DFT results

We ran r2SCAN + spin-orbit coupling on hole-type charge carriers in tetragonal Pb2OF2 (P4_2/nmc) and found that its thermoelectric power at 900 K and a carrier density of 1e+18 cm⁻³ is 844 μV K⁻¹, its thermoelectric power at 900 K and a carrier density of 1e+19 cm⁻³ is 646 μV K⁻¹, its thermoelectric power at 900 K and a carrier density of 1e+20 cm⁻³ is 447 μV K⁻¹ and its thermoelectric power at 900 K and a carrier density of 1e+21 cm⁻³ is 249 μV K⁻¹.